Calculated properties

According to r²SCAN, orthorhombic LaHfCo$_6$B$_4$ in Pmmm, No. 47 has an enthalpy of formation of -0.36 eV per atom. According to HSE06, orthorhombic V$_5$Pd in Cmmm, No. 65 has a volume per atom of 13.3 Å³ per atom. At the PBEsol level, tetragonal HfMoSn in I4/mmm, No. 139 (on the lattice of HfNbSn) shows a min. optical phonon freq. at Γ (imag. as negative) of 55.45 cm-1. According to r²SCAN, ZnTiSiO5 in Cc has an average Bader volume of Zn of 11.0 Å^3, an average Bader volume of Ti of 6.9 Å^3, an average Bader volume of Si of 2.8 Å^3 and an average Bader volume of O of 14.6 Å^3. According to r²SCAN, rhombohedral Ti$_3$N$_2$ in R$\bar{3}$c, No. 167 has a misfit strain for the best symmetry-preserving match to AlN(0001) of 4.1 %, an area of the smallest interface cell matching the AlN(0001) substrate to within 2% of 150 Å², an in-plane strain for the best simple symmetry-conserving match to (0001)-oriented AlN of 4.1 % and a lattice mismatch strain with the AlN(0001) substrate at the best simple match of 4.1 %. According to r²SCAN, the (100) surface plane of cubic AlMo$_4$S$_8$ in F$\bar{4}$3m, No. 216 (top layer 4 S, then 2 Mo, from the bulk band edges) has a conduction band minimum below the vacuum level of 5.00 eV. According to r2SCAN with HSE06 band edges, La$_\text{Ca}$ in rosiaite-type CaSb$_2$O$_6$ (in the growth that favours it most) (remark: further charges may be stable) has a formation energy with the Fermi level at midgap of -1.09 eV. According to r²SCAN, hexagonal BaAlGe in P6$_3$/mmc, No. 194 (spin-orbit: if heavy) has a logarithmic average phonon frequency ω$_{log}$ in r2SCAN, including any spin-orbit correction of 7.1 meV, a clean-limit λ$_L$ (r2SCAN, SOC-corrected where applicable) of 87 nm, a r2SCAN superconducting coherence length in the clean limit, including any spin-orbit correction of 34 nm, a r2SCAN pairing gap variation over the Fermi surface, with spin-orbit correction if any of 25 %, a product λ⟨ω²⟩ of EPC constant and mean square phonon frequency in r2SCAN, with any SOC correction of 152 meV² and a depairing current density J$_d$ of the defect-free crystal of 38 MA/cm².